According to WC, Ta2TiC3 (P4/nmm) has a density of states within about 0.4 eV of the Fermi level of 0.296 states/eV per atom.

At the r²SCAN + SOC level, positive charge carriers (holes) in Zn(OH)F (zinc hydroxide fluoride) (No. 62) shows a Seebeck coefficient at 600 K (doping 1e+18 per cm³) of 736 μV/K, a Seebeck coefficient at 600 K (doping 1e+19 per cm³) of 538 μV/K, a Seebeck coefficient at 600 K (doping 1e+20 per cm³) of 341 μV/K and a Seebeck coefficient at 600 K (doping 1e+21 per cm³) of 151 μV/K.

According to r²SCAN, PuNH (No. 216) has an energy above hull of 0.0 meV/atom, a cohesive energy of 4.54 eV/atom and a density of 11.38 g/cm³.

According to TM, the Lu-Ir-Ni compound Lu2IrNi3 (No. 166) (remark: doubtful: it includes the strain energy of another functional's geometry) has a formation energy of -0.57 eV per atom.

According to r²SCAN with HSE06 band edges, Zr on Sc's site in BaSc2Si3O10 (P21/m) has an emission width at 300 K (hole capture at charge 0) of 0.74 eV.

At the r²SCAN level, the Lu-Fe-Zn compound LuFe2Zn4 (No. 139) (remark: the magnetic order is undecided) shows a magnetic moment of 0.69 μB per atom.

At the r²SCAN level, NbRh5 (Cmmm) shows a field gradient Vzz (Nb) of 2.45 ×10²¹ V/m², a field gradient's asymmetry (Nb) of 0.37, a quadrupole coupling size (Nb) of 19.0 MHz and a highest NQR line (Nb) of 3.13 MHz.

According to vdW-DF-C09, Mg2ZnN2 (I4/mmm) (-1% uniaxial strain along [100]) has an energy relative to the unstrained cell of 0.902 meV/atom and a uniaxial stress, positive in tension of -2.593 GPa.

At the r²SCAN shifted to the HSE06 gap + SOC level, Tl3NbSe2S2 (Fmm2) shows a refractive index at 589 nm (along a) of 3.17, a refractive index at 589 nm (along b) of 3.21 and a refractive index at 589 nm (along c) of 3.21.

At the PET-OMat-S+D3(BJ) (machine-learned potential) level, Sb2Se2Te (No. 160) shows a lowest optical phonon at the zone centre (negative if imaginary) of 50.00 cm⁻¹.

According to HSE, N on the O site in Ba2Ti4O9F2 (No. 12) (4i site at (0.35, 0, 0.44)) has a transition level above valence band (+1/0) of 0.54 eV, a transition level below conduction band (+1/0) of 3.57 eV, a transition level above valence band (0/-1) of 1.94 eV and a transition level below conduction band (0/-1) of 2.17 eV.

At the r²SCAN level, cubic BZO (No. 221) (remark: has imaginary modes) shows a most imaginary phonon frequency of -22 cm-1, a highest phonon frequency of 800 cm-1 and a highest longitudinal phonon frequency at gamma of 691 cm-1.